Calculated properties

AlTa2O6 (space group P42/mnm) by DFT-r2SCAN -> abs(m_spin) on Ta (SOC) 0.18 μ_B
NpSnBr6 (space group C2/m, #12) by r2SCAN+rVV10 -> abs(m_spin) on Np (SOC) 2.84 μ_B
BaUTe4 (space group C2/m, #12) by r2SCAN+rVV10 -> abs(m_spin) on U (SOC) 2.19 μ_B, net spin moment μ_S from a spin-orbit calculation 2.11 μB per formula unit
Rb2NpI4Br2 (space group C2/m, #12) by r2SCAN+U -> abs(m_spin) on Np (SOC) 2.89 μ_B
MnSb2O6Te (space group C2/c, #15) by r2SCAN+U -> abs(m_spin) on Mn (SOC) 4.11 μ_B
Na2AcOsO6 (space group P21/c) by DFT-r2SCAN -> abs(m_spin) on Os (SOC) 0.40 μ_B, net spin moment μ_S from a spin-orbit calculation 0.90 μB per formula unit
Y2UPuO8 (space group Pmmm, #47) by DFT-r2SCAN -> abs(m_spin) on Pu (SOC) 3.41 μ_B, net spin moment μ_S from a spin-orbit calculation 3.83 μB per formula unit
K4Y3US8 (space group R-3m, #166) by r2SCAN+rVV10 -> abs(m_spin) on U (SOC) 2.38 μ_B